First-principles data

* BaPdScSe3 [Pnma]: r²SCAN+rVV10 barium 5d density of states at the Fermi energy per eV per barium atom 0.078, palladium 4d density of states at the Fermi energy per eV per palladium atom 0.71, scandium 3d density of states at the Fermi energy per eV per scandium atom 0.11, selenium 4p density of states at the Fermi energy per eV per selenium atom 0.27
* CoGa$_3$Pt$_{12}$ [#123]: r2SCAN cobalt 3d density of states at the Fermi energy per eV per cobalt atom 0.42, platinum 5d density of states at the Fermi energy per eV per platinum atom 0.80, gallium 4s density of states at the Fermi energy per eV per gallium atom 0.096, gallium 4p density of states at the Fermi energy per eV per gallium atom 0.087
* AuCa$_2$Ge$_3$ [#70]: r2SCAN calcium 3d density of states at the Fermi energy per eV per calcium atom 0.17, gold 5d density of states at the Fermi energy per eV per gold atom 0.029, germanium 4s density of states at the Fermi energy per eV per germanium atom 0.004, germanium 4p density of states at the Fermi energy per eV per germanium atom 0.14
* SiTi$_3$ [#139]: r2SCAN titanium 3d density of states at the Fermi energy per eV per titanium atom 0.84, silicon 3p density of states at the Fermi energy per eV per silicon atom 0.17
* Hf2TiAlC [P4/mmm]: r2SCAN hafnium 5d density of states at the Fermi energy per eV per hafnium atom 0.71, titanium 3d density of states at the Fermi energy per eV per titanium atom 1.04, aluminum 3p density of states at the Fermi energy per eV per aluminum atom 0.084, carbon 2p density of states at the Fermi energy per eV per carbon atom 0.088
* GaTe$_2$Y$_3$ [#71]: r²SCAN+rVV10 yttrium 4d density of states at the Fermi energy per eV per yttrium atom 0.31, gallium 4s density of states at the Fermi energy per eV per gallium atom 0.002, gallium 4p density of states at the Fermi energy per eV per gallium atom 0.44, tellurium 5s density of states at the Fermi energy per eV per tellurium atom 0.002, tellurium 5p density of states at the Fermi energy per eV per tellurium atom 0.041
* ZrCuGa5 [P4/mmm]: r2SCAN zirconium 4d density of states at the Fermi energy per eV per zirconium atom 0.58, copper 3d density of states at the Fermi energy per eV per copper atom 0.12, gallium 4s density of states at the Fermi energy per eV per gallium atom 0.10, gallium 4p density of states at the Fermi energy per eV per gallium atom 0.22
* Sn4SbTe2S [P2/m]: r²SCAN+rVV10 sulfur 3p density of states at the Fermi energy per eV per sulfur atom 0.17
* PdPt$_4$Ta [#12]: r2SCAN tantalum 5d density of states at the Fermi energy per eV per tantalum atom 0.45, palladium 4d density of states at the Fermi energy per eV per palladium atom 0.56, platinum 5d density of states at the Fermi energy per eV per platinum atom 0.46
* AuNi$_2$Zn$_4$ [#139]: r2SCAN nickel 3d density of states at the Fermi energy per eV per nickel atom 0.49, gold 5d density of states at the Fermi energy per eV per gold atom 0.069, zinc 3d density of states at the Fermi energy per eV per zinc atom 0.009
* Cu$_2$PdZn [#123]: r2SCAN palladium 4d density of states at the Fermi energy per eV per palladium atom 0.12, copper 3d density of states at the Fermi energy per eV per copper atom 0.048, zinc 3d density of states at the Fermi energy per eV per zinc atom 0.007
* AgIrSbO6 [P-31c]: r2SCAN silver 4d density of states at the Fermi energy per eV per silver atom 0.38, iridium 5d density of states at the Fermi energy per eV per iridium atom 0.63, antimony 5s density of states at the Fermi energy per eV per antimony atom 0.028, antimony 5p density of states at the Fermi energy per eV per antimony atom 0.025, oxygen 2p density of states at the Fermi energy per eV per oxygen atom 0.15